monoclinic Li3Mg2WO6 (C2/m) | r²SCAN+U | mean Bader charge (Li) 0.91 e | mean Bader charge (Mg) 1.75 e | mean Bader charge (W) 2.80 e | mean Bader charge (O) -1.50 e
tetragonal Ba2MnO4 (I4/mmm) | r²SCAN+U | density 6.38 g/cm³ | energy above competing phases 27 meV/atom
RbLiN2 (Pmmm) | r2SCAN | formation energy -0.06 eV per atom
amorphous Zr16.7Ta12.6Lu2.2O68.4 | r²SCAN+rVV10 (remark: a learned potential made the glass) | density 6.75 g/cm³